Calculated properties

According to PBEsol, intermetallic HfV (space group #187) has a volume of the unit cell (Z = 1) of 35.43 Å³.
At the vdW-DF-cx level, STaTe (space group #216) shows a volume of the unit cell of 1135 Å³, a number of atoms in the cell of 48 and a volume per atom of 23.65 Å³.
According to LDA, ordered Hf0.5Zr0.5N (space group #123) has a volume of the unit cell of 45.24 Å³ and a number of atoms in the cell of 4.
At the PBEsol level, GeO8Si3 (space group #5) shows a volume of the unit cell of 352.7 Å³ and a number of formula units Z of 2.
At the HISS level, CaTaN2 (calcium tantalum nitride) (space group #166) shows a volume of the unit cell (hexagonal axes, Z = 3) of 142.1 Å³.
According to PBEsol, intermetallic V3Mo (space group #71) has a volume of the unit cell (Z = 2) of 108.1 Å³ and a volume per atom of 13.51 Å³.
At the r²SCAN+rVV10 level, ordered Cd0.6Hg0.4Se0.8Te0.2 (space group #160) shows a volume of the unit cell (hexagonal axes, 30 atoms) of 893.8 Å³.
At the LDA level, InGaS2 (indium gallium sulfide) (space group #186) shows a volume of the unit cell of 181.2 Å³ and a number of formula units Z of 2.
At the vdW-DF3-opt1 level, LiTlBr4 (lithium thallium bromide) (space group #12) shows a volume of the unit cell (12 atoms) of 330.0 Å³.
According to PET-OMAD-S (machine-learned potential), ScS (scandium sulfide) (space group #187) has a volume of the unit cell (Z = 1) of 34.78 Å³.
At the r²SCAN+rVV10 level, UBiSb (uranium bismuth antimonide) (space group #129) shows a volume of the unit cell (6 atoms) of 175.2 Å³.
At the r2SCAN level, Li6AgCl8 (lithium silver chloride) (space group #225) shows a volume of the unit cell (Z = 4) of 1094 Å³.
According to PBEsol, Mg3O5SeZn3 (space group #155) has a volume of the unit cell (hexagonal axes) of 469.9 Å³, a number of formula units Z of 3 and a volume per atom of 13.05 Å³.
According to r2SCAN, intermetallic HfPt2Pb (space group #123) has a volume of the unit cell of 76.19 Å³ and a number of formula units Z of 1.
According to r2SCAN, intermetallic MnCo (space group #221) has a volume of the unit cell of 22.94 Å³ and a number of atoms in the cell of 2.
According to PET-OMat-S (machine-learned potential), intermetallic WRuIr2 (space group #119) has a volume of the unit cell of 117.3 Å³, a number of atoms in the cell of 8 and a volume per atom of 14.67 Å³.